Calculated properties

## Cs2CeCl8 (space group C2/m)
r2SCAN with spin–orbit coupling results
magnitude of the valence-band spin splitting: 0.00 meV
valence-band spin-splitting coefficient α: 0.00 eV Å
spin splitting of the conduction band: 0.00 meV
CB spin-splitting coefficient α: 0.00 eV Å